Calculated properties

Na4Np3PuS8 [R-3m]
functional: r2SCAN
formation energy relative to the convex hull: 0.0 meV/atom
E_coh per atom: 4.70 eV atom⁻¹
mass density: 5.63 g/cm^3
energy of formation including the spin-orbit interaction: -1.896 eV atom⁻¹

PbCePa₂O₈ [I-4m2, no. 119]
functional: r2SCAN
formation energy relative to the convex hull: 23 meV/atom
E_coh per atom: 6.92 eV atom⁻¹
mass density: 9.48 g/cm^3
energy of formation including the spin-orbit interaction: -3.380 eV atom⁻¹

V(SO₄)₂ [P1, no. 1]
functional: r2SCAN+U
formation energy relative to the convex hull: 27 meV/atom
mass density: 2.87 g/cm^3

Na2Fe(HPO3)2 [Pnma]
functional: r2SCAN+U
formation energy relative to the convex hull: 0.0 meV/atom
mass density: 2.87 g/cm^3

LiSm₂MnS₅ [Cmc2₁, no. 36]
functional: r2SCAN
remark: 4f levels left out
formation energy relative to the convex hull: 0.0 meV/atom
mass density: 4.93 g/cm^3
total magnetic moment μ_tot excluding 4f electrons: 0.00 μB per formula unit

RbVBr₃ [P-3c1, no. 165]
functional: r2SCAN+U+rVV10
formation energy relative to the convex hull: 0.0 meV/atom
mass density: 4.22 g/cm^3

Cs2VBr5Cl [Fmm2]
functional: r2SCAN+U+rVV10
formation energy relative to the convex hull: 8 meV/atom
mass density: 4.30 g/cm^3

C₁₇H₁₃AgClN₃S [P-1, no. 2]
functional: r2SCAN+rVV10
formation energy relative to the convex hull: 247 meV/atom
E_coh per atom: 5.09 eV atom⁻¹
mass density: 1.92 g/cm^3

Ra₂FeSbO₆ [Fm-3m, no. 225]
functional: r2SCAN+U
formation energy relative to the convex hull: 0.0 meV/atom
mass density: 8.66 g/cm^3
energy of formation including the spin-orbit interaction: -2.308 eV atom⁻¹

C₁₆H₁₂ClFO₂S [P-1, no. 2]
functional: r2SCAN+rVV10
formation energy relative to the convex hull: 245 meV/atom
E_coh per atom: 5.09 eV atom⁻¹
mass density: 1.60 g/cm^3

NaGe₃AsP₂ [Pmc2₁, no. 26]
functional: r2SCAN
formation energy relative to the convex hull: 3 meV/atom
E_coh per atom: 3.41 eV atom⁻¹
mass density: 3.84 g/cm^3

MnInPuCl₆ [P-31c, no. 163]
functional: r2SCAN+U+rVV10
formation energy relative to the convex hull: 63 meV/atom
mass density: 3.86 g/cm^3
energy of formation including the spin-orbit interaction: -1.766 eV atom⁻¹

Sc₅Tc₂O₁₂ [C2/m, no. 12]
functional: r2SCAN
formation energy relative to the convex hull: 24 meV/atom
E_coh per atom: 6.58 eV atom⁻¹
mass density: 4.77 g/cm^3

Na₂HP₃O₉ [P-1, no. 2]
functional: r2SCAN
formation energy relative to the convex hull: 0.0 meV/atom
E_coh per atom: 4.92 eV atom⁻¹
mass density: 2.53 g/cm^3

Cu2MgSnSe4 [Pmn21]
functional: r2SCAN
formation energy relative to the convex hull: 25 meV/atom
E_coh per atom: 3.47 eV atom⁻¹
mass density: 5.06 g/cm^3
energy of formation including the spin-orbit interaction: -0.608 eV atom⁻¹
measured: Cu2MgSnSe4 (tetragonal, I-42m): density 5.197 g/cm³ (polycrystal, calculated from X-ray cell)

RbGd₂CuSeS₃ [Cmcm, no. 63]
functional: r2SCAN
formation energy relative to the convex hull: 5 meV/atom
E_coh per atom: 4.86 eV atom⁻¹
mass density: 5.37 g/cm^3

ordered RuAs₁.₅P₀.₅ [Pm, no. 6]
functional: r2SCAN
formation energy relative to the convex hull: 12 meV/atom
E_coh per atom: 4.60 eV atom⁻¹
mass density: 7.78 g/cm^3

C₂₀H₂₀Br₄O₈ [P-1, no. 2]
functional: r2SCAN+rVV10
formation energy relative to the convex hull: 264 meV/atom
E_coh per atom: 4.72 eV atom⁻¹
mass density: 2.05 g/cm^3

CaVSbO₆ [P-31c, no. 163]
functional: r2SCAN
formation energy relative to the convex hull: 87 meV/atom
E_coh per atom: 5.28 eV atom⁻¹
mass density: 4.52 g/cm^3
energy of formation including the spin-orbit interaction: -2.352 eV atom⁻¹

RbMgPuBr₆ [P-31c, no. 163]
functional: r2SCAN+U
formation energy relative to the convex hull: 22 meV/atom
mass density: 4.04 g/cm^3

CuPO4 [P21/c]
functional: r2SCAN
formation energy relative to the convex hull: 89 meV/atom
E_coh per atom: 4.68 eV atom⁻¹
mass density: 3.91 g/cm^3

TlWOCl₄ [C2/m, no. 12]
functional: r2SCAN+U+rVV10
formation energy relative to the convex hull: 0.0 meV/atom
mass density: 5.56 g/cm^3

Na₄Sc₃CrSe₈ [R-3m, no. 166]
functional: r2SCAN
formation energy relative to the convex hull: 17 meV/atom
E_coh per atom: 4.15 eV atom⁻¹
mass density: 4.21 g/cm^3

AgCuO₂ [I4₁22, no. 98]
functional: r2SCAN
formation energy relative to the convex hull: 70 meV/atom
E_coh per atom: 3.55 eV atom⁻¹
mass density: 6.74 g/cm^3